Simulation summary

When Sc4TiIn5 (P4/mmm) is calculated with r2SCAN, the nearest neighbours (Ti–In) is 3.03 Å and the nearest neighbours (Sc–In) is 3.14 Å.

When LuOCl (R-3m) is calculated with r2SCAN+rVV10, the nearest neighbours (Lu–O) is 2.20 Å and the nearest neighbours (Lu–Cl) is 2.73 Å.

When RbUWO6 (Imma) is calculated with r2SCAN+U, the nearest neighbours (W–O) is 1.91 Å, the nearest neighbours (U–O) is 2.12 Å and the nearest neighbours (Rb–O) is 3.26 Å.

We ran r2SCAN+rVV10 on CsScNpSe5 (Cmcm) and found that its nearest neighbours (Se–Se) is 2.36 Å, its nearest neighbours (Sc–Se) is 2.69 Å, its nearest neighbours (Np–Se) is 2.89 Å and its nearest neighbours (Cs–Se) is 3.59 Å.

When Cr2Rh3 (I4/mmm) is calculated with r2SCAN, the nearest neighbours (Cr–Rh) is 2.65 Å.

When BaMgAsH (P3m1) is calculated with r2SCAN, the nearest neighbours (Mg–H) is 1.92 Å, the nearest neighbours (Ba–H) is 2.64 Å and the nearest neighbours (Mg–As) is 2.64 Å.

When Hf2FeRh (P4/mmm) is calculated with r2SCAN, the nearest neighbours (Hf–Fe) is 2.74 Å and the nearest neighbours (Hf–Rh) is 2.81 Å.

When K3Zn2F7 (I4/mmm) is calculated with r2SCAN, the nearest neighbours (Zn–F) is 2.01 Å and the nearest neighbours (K–F) is 2.61 Å.

When Ba2IrO3 (Immm) is calculated with r2SCAN, the nearest neighbours (Ir–O) is 1.94 Å and the nearest neighbours (Ba–O) is 2.65 Å.

When TiSbO3Cl (C2/m) is calculated with r2SCAN+rVV10, the nearest neighbours (Ti–O) is 1.87 Å, the nearest neighbours (Sb–O) is 2.03 Å and the nearest neighbours (Sb–Cl) is 2.83 Å.

We ran r2SCAN on ScMgAg2 (P4/mmm) and found that its nearest neighbours (Mg–Ag) is 2.91 Å and its nearest neighbours (Sc–Ag) is 2.93 Å.

When BaIrZn3 (Pm-3m) is calculated with r2SCAN, the nearest neighbours (Ir–Zn) is 2.43 Å and the nearest neighbours (Ba–Zn) is 3.44 Å.

We ran r2SCAN on TiVCr (I4mm) and found that its nearest neighbours (V–Cr) is 2.52 Å and its nearest neighbours (Ti–Cr) is 2.70 Å.

We ran r2SCAN on Ag2AsS2 (Pc) and found that its nearest neighbours (As–S) is 2.22 Å and its nearest neighbours (Ag–S) is 2.40 Å.

We ran r2SCAN on BaPdSi (P2_13) and found that its nearest neighbours (Pd–Si) is 2.40 Å and its nearest neighbours (Ba–Pd) is 3.11 Å.

We ran r2SCAN+rVV10 on Sr2NpSe4 (Pbam) and found that its nearest neighbours (Np–Se) is 2.77 Å and its nearest neighbours (Sr–Se) is 3.08 Å.

When Na5AmNbP4 (Cc) is calculated with r2SCAN, the nearest neighbours (Nb–P) is 2.38 Å, the nearest neighbours (Na–P) is 2.84 Å and the nearest neighbours (Am–P) is 2.89 Å.

We ran r2SCAN+U on SrMn(BO3)2 (R-3) and found that its nearest neighbours (B–O) is 1.37 Å, its nearest neighbours (Mn–O) is 1.90 Å and its nearest neighbours (Sr–O) is 2.53 Å.

We ran r2SCAN on RbFeZrS3 (Cmcm) and found that its nearest neighbours (Fe–S) is 2.29 Å, its nearest neighbours (Zr–S) is 2.61 Å and its nearest neighbours (Rb–S) is 3.29 Å.

We ran r2SCAN on CuAg2 (I4/mmm) and found that its nearest neighbours (Cu–Cu) is 2.46 Å, its nearest neighbours (Cu–Ag) is 2.68 Å and its nearest neighbours (Ag–Ag) is 2.86 Å.

We ran r2SCAN on Pt4Si (I4/m) and found that its nearest neighbours (Pt–Si) is 2.47 Å.

When CaScAg4 (Cmmm) is calculated with r2SCAN, the nearest neighbours (Ag–Ag) is 2.91 Å, the nearest neighbours (Sc–Ag) is 2.97 Å and the nearest neighbours (Ca–Ag) is 2.98 Å.

When Y2ScInC (P4/mmm) is calculated with r2SCAN, the nearest neighbours (Sc–C) is 2.29 Å, the nearest neighbours (Y–C) is 2.46 Å and the nearest neighbours (Y–In) is 3.36 Å.

We ran r2SCAN on Nb2MoB2 (P4/mbm) and found that its nearest neighbours (B–B) is 1.87 Å, its nearest neighbours (Nb–B) is 2.44 Å and its nearest neighbours (Mo–B) is 2.48 Å.

When TaNb12Pt3 (Pmmm) is calculated with r2SCAN, the nearest neighbours (Nb–Nb) is 2.52 Å, the nearest neighbours (Nb–Pt) is 2.88 Å and the nearest neighbours (Ta–Nb) is 2.91 Å.

We ran r2SCAN on Ca2CoRu3B4 (P-4m2) and found that its nearest neighbours (Co–B) is 2.04 Å, its nearest neighbours (Ru–B) is 2.04 Å and its nearest neighbours (Ca–B) is 3.03 Å.

We ran r2SCAN+rVV10 on BaGdCuTeSe2 (Cmcm) and found that its nearest neighbours (Cu–Se) is 2.47 Å, its nearest neighbours (Cu–Te) is 2.64 Å, its nearest neighbours (Gd–Se) is 2.91 Å and its nearest neighbours (Ba–Se) is 3.29 Å.

We ran r2SCAN on Ba8Bi6O21 (P-1) and found that its nearest neighbours (Bi–O) is 2.03 Å and its nearest neighbours (Ba–O) is 2.49 Å.

We ran r2SCAN+rVV10 on K2SnGeCl6 (R3) and found that its nearest neighbours (Ge–Cl) is 2.40 Å, its nearest neighbours (Sn–Cl) is 2.57 Å and its nearest neighbours (K–Cl) is 3.12 Å.

We ran r2SCAN on ordered Ta0.5Nb1.5S3 (P6_322) and found that its nearest neighbours (Nb–S) is 2.48 Å and its nearest neighbours (Ta–S) is 2.48 Å.

We ran r2SCAN+rVV10 on Cs2AgSbCl6 double perovskite and found that its nearest neighbours (Sb–Cl) is 2.64 Å, its nearest neighbours (Ag–Cl) is 2.67 Å and its nearest neighbours (Cs–Cl) is 3.75 Å.

When CuPd2PtO6 (Cmmm) is calculated with r2SCAN, the nearest neighbours (Pt–O) is 1.94 Å, the nearest neighbours (Pd–O) is 1.99 Å and the nearest neighbours (Cu–O) is 2.10 Å.